DFT results

crystal  symmetry  method  L* (CIELAB colour)  colour parameter a*  b*  C*$_{ab}$
AgAu$_{4}$Zn$_{3}$  P4/mmm, tetragonal  r2SCAN meta-GGA  89  3  6  7
Ti3MoC4  I4/mmm  r2SCAN meta-GGA  71  1  -6  6
TmMgGa  P-62m  r2SCAN meta-GGA  83  0.00  2  2
La2Cu3Ga  Pmm2  r2SCAN meta-GGA  80  7  11  13
RuSi$_{3}$Y  I4mm, tetragonal  r2SCAN meta-GGA  79  0.00  1  1
CaTaIr  P4/nmm  r2SCAN meta-GGA  71  -3  9  10
CaGe$_{2}$NiRh  I$\bar{4}$m2, tetragonal  r2SCAN meta-GGA  71  8  -1  8
Sr2Pt2In  Immm  r2SCAN meta-GGA  76  -1  12  12